Calculated properties

[HSE06+SOC] C8H4N4O2Pb (space group #20), electron carriers (remark: The electrons are so heavy that they may hop rather than move in bands, which the calculation assumes): Seebeck coefficient S at T = 900 K and doping concentration 1e+18 cm⁻³ = -788 uV/K, Seebeck coefficient S at T = 900 K and doping concentration 1e+19 cm⁻³ = -590 uV/K, Seebeck coefficient S at T = 900 K and doping concentration 1e+20 cm⁻³ = -391 uV/K, Seebeck coefficient S at T = 900 K and doping concentration 1e+21 cm⁻³ = -191 uV/K
[HSE06+SOC] NaCl-type IRb, free holes: Seebeck coefficient S at T = 900 K and doping concentration 1e+18 cm⁻³ = 778 uV/K, Seebeck coefficient S at T = 900 K and doping concentration 1e+19 cm⁻³ = 580 uV/K, Seebeck coefficient S at T = 900 K and doping concentration 1e+20 cm⁻³ = 382 uV/K, Seebeck coefficient S at T = 900 K and doping concentration 1e+21 cm⁻³ = 195 uV/K
[r²SCAN+SOC] Ba5BiO2Sb (space group #123), free holes (remark: The undoped crystal's own electrons and holes change the coefficient by 10 μV/K or more up to 10¹⁸ per cm³ at 600 K and up to 10¹⁹ at 900 K, and the second set's often at heavier doping and lower temperature too. Those values, of which some even have their sign reversed, hang on the gap, and on giving electrons and holes the same relaxation time. r2SCAN usually makes a gap too narrow. HSE06 gives these bands a gap of 0.52 eV): Seebeck coefficient S at T = 900 K and doping concentration 1e+19 cm⁻³ = 235 uV/K, Seebeck coefficient S at T = 900 K and doping concentration 1e+20 cm⁻³ = 189 uV/K, Seebeck coefficient S at T = 900 K and doping concentration 1e+21 cm⁻³ = 80 uV/K
[r²SCAN+SOC] NaRbS (space group #129), free holes: Seebeck coefficient S at T = 900 K and doping concentration 1e+18 cm⁻³ = 838 uV/K, Seebeck coefficient S at T = 900 K and doping concentration 1e+19 cm⁻³ = 639 uV/K, Seebeck coefficient S at T = 900 K and doping concentration 1e+20 cm⁻³ = 442 uV/K, Seebeck coefficient S at T = 900 K and doping concentration 1e+21 cm⁻³ = 254 uV/K
[r²SCAN+SOC] AgHgO4V (space group #5), free holes: Seebeck coefficient S at T = 900 K and doping concentration 1e+18 cm⁻³ = 778 uV/K, Seebeck coefficient S at T = 900 K and doping concentration 1e+19 cm⁻³ = 580 uV/K, Seebeck coefficient S at T = 900 K and doping concentration 1e+20 cm⁻³ = 382 uV/K, Seebeck coefficient S at T = 900 K and doping concentration 1e+21 cm⁻³ = 186 uV/K
[HSE06+SOC] half-Heusler NiSbSc, electron carriers: Seebeck coefficient S at T = 900 K and doping concentration 1e+18 cm⁻³ = 11 uV/K, Seebeck coefficient S at T = 900 K and doping concentration 1e+19 cm⁻³ = -71 uV/K, Seebeck coefficient S at T = 900 K and doping concentration 1e+20 cm⁻³ = -283 uV/K, Seebeck coefficient S at T = 900 K and doping concentration 1e+21 cm⁻³ = -134 uV/K
[r²SCAN+SOC] CdCN3H6Br3 (space group #15), free holes: Seebeck coefficient S at T = 900 K and doping concentration 1e+18 cm⁻³ = 779 uV/K, Seebeck coefficient S at T = 900 K and doping concentration 1e+19 cm⁻³ = 580 uV/K, Seebeck coefficient S at T = 900 K and doping concentration 1e+20 cm⁻³ = 382 uV/K, Seebeck coefficient S at T = 900 K and doping concentration 1e+21 cm⁻³ = 181 uV/K
[HSE06+SOC] N2TeTh2 (space group #139), free holes: Seebeck coefficient S at T = 900 K and doping concentration 1e+18 cm⁻³ = 586 uV/K, Seebeck coefficient S at T = 900 K and doping concentration 1e+19 cm⁻³ = 392 uV/K, Seebeck coefficient S at T = 900 K and doping concentration 1e+20 cm⁻³ = 222 uV/K, Seebeck coefficient S at T = 900 K and doping concentration 1e+21 cm⁻³ = 105 uV/K
[r²SCAN+SOC] CaCuP (space group #194), free holes (remark: The undoped crystal's own electrons and holes change the coefficient by 10 μV/K or more up to 10¹⁹ per cm³ at 300 K, up to 10²⁰ at 600 K and up to 10²⁰ at 900 K, and the second set's often at heavier doping and lower temperature too. Those values hang on the overlap, and on giving electrons and holes the same relaxation time. r2SCAN can close a real gap. HSE06 gives these bands a gap of 0.40 eV): Seebeck coefficient S at T = 900 K and doping concentration 1e+18 cm⁻³ = 24 uV/K, Seebeck coefficient S at T = 900 K and doping concentration 1e+19 cm⁻³ = 28 uV/K, Seebeck coefficient S at T = 900 K and doping concentration 1e+20 cm⁻³ = 57 uV/K
[r²SCAN+SOC] RbZn(HSeO3)2Br (space group P2/c), holes: Seebeck coefficient S at T = 900 K and doping concentration 1e+18 cm⁻³ = 755 uV/K, Seebeck coefficient S at T = 900 K and doping concentration 1e+19 cm⁻³ = 556 uV/K, Seebeck coefficient S at T = 900 K and doping concentration 1e+20 cm⁻³ = 358 uV/K, Seebeck coefficient S at T = 900 K and doping concentration 1e+21 cm⁻³ = 157 uV/K
[HSE06+SOC] GeIO6Rb (space group #149), electron carriers: Seebeck coefficient S at T = 900 K and doping concentration 1e+18 cm⁻³ = -585 uV/K, Seebeck coefficient S at T = 900 K and doping concentration 1e+19 cm⁻³ = -388 uV/K, Seebeck coefficient S at T = 900 K and doping concentration 1e+20 cm⁻³ = -201 uV/K, Seebeck coefficient S at T = 900 K and doping concentration 1e+21 cm⁻³ = -64 uV/K
[r²SCAN+SOC] Ag3S4Sb (space group #31), free holes (remark: The undoped crystal's own electrons and holes change the coefficient by 10 μV/K or more up to 10¹⁸ per cm³ at 600 K and up to 10¹⁹ at 900 K, and the second set's often at heavier doping and lower temperature too. Those values, of which some even have their sign reversed, hang on the gap, and on giving electrons and holes the same relaxation time. r2SCAN usually makes a gap too narrow. HSE06 gives these bands a gap of 1.20 eV): Seebeck coefficient S at T = 900 K and doping concentration 1e+18 cm⁻³ = -198 uV/K, Seebeck coefficient S at T = 900 K and doping concentration 1e+19 cm⁻³ = 276 uV/K, Seebeck coefficient S at T = 900 K and doping concentration 1e+20 cm⁻³ = 345 uV/K, Seebeck coefficient S at T = 900 K and doping concentration 1e+21 cm⁻³ = 172 uV/K